When rhombohedral lithium yttrium neptunium sulfide (Li<sub>4</sub>YNp<sub>3</sub>S<sub>8</sub>) (R-3m) is calculated with r2SCAN meta-GGA, the energy above hull is 25 meV/atom, the cohesive energy is 4.90 eV/atom, the density is 5.26 g/cm³ and the formation energy with spin-orbit coupling is -1.916 eV/atom.

We ran PBEsol+D3(BJ) on orthorhombic AgNCO (Cmcm) (remark: doubtful: it relaxed to a cell whose proportions differ from the given one's by over 8%; without LO-TO splitting) and found that its highest zone-center phonon is 2151 cm-1.